formula  symmetry  theory  result
Au₂CeIn₄  Pnma  DFT-r2SCAN  Ce 5d PDOS at EF (states/eV/Ce atom) 0.49; Ce 4f PDOS at EF (states/eV/Ce atom) 0.49; Au 5d PDOS at EF (states/eV/Au atom) 0.060; In 5s PDOS at EF (states/eV/In atom) 0.064; In 5p PDOS at EF (states/eV/In atom) 0.22
As₆La₄Rh₇  Im-3m  DFT-r2SCAN  La 5d PDOS at EF (states/eV/La atom) 0.36; La 4f PDOS at EF (states/eV/La atom) 0.032; Rh 4d PDOS at EF (states/eV/Rh atom) 0.76; As 4s PDOS at EF (states/eV/As atom) 0.041; As 4p PDOS at EF (states/eV/As atom) 0.34
BaCu₃  Pmmn  DFT-r2SCAN  Ba 5d PDOS at EF (states/eV/Ba atom) 0.71; Cu 3d PDOS at EF (states/eV/Cu atom) 0.075
CuIrSc₂  P4/mmm  DFT-r2SCAN  Sc 3d PDOS at EF (states/eV/Sc atom) 0.55; Ir 5d PDOS at EF (states/eV/Ir atom) 0.24; Cu 3d PDOS at EF (states/eV/Cu atom) 0.13